[r2SCAN with HSE06 band edges] Y2Hf2O5Se2 (I4/mmm, No. 139), vacant Y site (Va_Y), at the chemical potential limit most favorable to the defect: defect formation energy at mid-gap = 0.23 eV
[r2SCAN+rVV10 with HSE06 band edges] Ca3AsCl3 (Pm-3m, No. 221), Se atom occupying an As lattice site (Se_As), at the chemical potential limit most favorable to the defect (remark: further charges may be stable): defect formation energy at mid-gap = -0.42 eV
[r2SCAN with HSE06 band edges] type-II clathrate Ge, Ge self-interstitial (Ge_i), at the chemical potential limit most favorable to the defect (remark: further charges may be stable): defect formation energy at mid-gap = 1.85 eV
[r2SCAN with HSE06 band edges] Li2CaGeO4 (I-42m, No. 121), H interstitial (H_i), at the chemical potential limit most favorable to the defect: defect formation energy at mid-gap = 1.56 eV
[r2SCAN with HSE06 band edges] Ta2FePtSn2 (I-42d, No. 122), Sb atom occupying a Sn lattice site (Sb_Sn), at the chemical potential limit most favorable to the defect (remark: further charges may be stable): defect formation energy at mid-gap = 0.31 eV
[r2SCAN with HSE06 band edges] ZnIn2SnP4 (I-42m, No. 121), vacant Zn site (Va_Zn), at the chemical potential limit most favorable to the defect (remark: further charges may be stable): defect formation energy at mid-gap = 2.11 eV
[r2SCAN+rVV10 with HSE06 band edges] ScInS3 (Cmc21, No. 36), Mg atom occupying a Sc lattice site (Mg_Sc), at the chemical potential limit most favorable to the defect: defect formation energy at mid-gap = 0.08 eV
[r2SCAN with HSE06 band edges] B-type Dy2O3, C atom occupying an O lattice site (C_O), 2a site at x = 0, y = 0, z = 0, growth conditions giving the lowest defect formation energy: defect formation energy at mid-gap = 3.02 eV